Simulation summary

We ran r2SCAN+rVV10 shifted to the HSE06 gap on C12H14Br2I4N2Pb (P21/c) and found that its n_b(589 nm) is 1.99, its principal refractive index at 589 nm (axis inclined 30° to c) is 2.14 and its refractive index for 589 nm light polarised at an angle of 40° to the a-axis is 2.22.
When Sc3PtCu2 (P-3m1) is calculated with DFT (r2SCAN), the Fermi-level density of states is 0.61 per eV per atom.
We ran DFT (r2SCAN) on Ba2Cu2ZrS5 (C2/m) (at 300 K) and found that its ω at 50% κ_ph accumulation (100 nm grains) is 59 cm^-1 and its ω at 90% κ_ph accumulation (100 nm grains) is 125 cm^-1.
When tetragonal Ag2AuF (P4/mmm) is calculated with DFT (r2SCAN), the V_zz at the Ag nucleus is -2.66 ×10²¹ V/m², the EFG asymmetry parameter η at the Ag site is 0.00, the V_zz at the F nucleus is 1.09 ×10²¹ V/m² and the EFG asymmetry parameter η at the F site is 0.00.
When F_O in orthorhombic BiBO (Wyckoff position 4a at (0.21, 0.31, 0.54), chemical potentials most favourable to the defect) is calculated with r2SCAN with HSE06 band edges (remark: further charges may be stable), the formation energy ΔE_f with the Fermi level at the center of the bandgap is 0.15 eV.
We ran DFT (r2SCAN) on Y4SnGeC (Cmcm) and found that its Y 4d partial density of states at the Fermi level per eV per Y atom is 0.085, its Sn 5s partial density of states at the Fermi level per eV per Sn atom is 0.002, its Sn 5p partial density of states at the Fermi level per eV per Sn atom is 0.052, its Ge 4s partial density of states at the Fermi level per eV per Ge atom is 0.002, its Ge 4p partial density of states at the Fermi level per eV per Ge atom is 0.055 and its C 2p partial density of states at the Fermi level per eV per C atom is 0.025.
We ran hybrid DFT (HSE06) on orthorhombic FrKMnF5 (Pmmm) (applied [001]–[100] shear of +1.8%) (remark: doubtful) and found that its harmonic mean of the directional hole effective masses is 2.602 m_0.
We ran hybrid DFT (HSE06) on the (010) face of monoclinic Sr2SnVO6 (P21/c) (top layer O, then O and Sr2SnVO2, from the bulk band edges) and found that its valence band maximum below the vacuum level is 6.5 eV.